Recoil-free γ-ray resonance absorption by tin-119 in Sn₂InAu₂ (space group P2₁/m, no. 11) was studied in DFT-r2SCAN, where its mean isomer shift against CaSnO3 or SnO2 equals 2.65 mm/s.

Within r2SCAN+rVV10, recoil-free γ-ray resonance absorption by tin-119 in Sn₂AgKCl₆ (space group P1, no. 1) is found to have a mean isomer shift against CaSnO3 or SnO2 of 3.72 mm/s.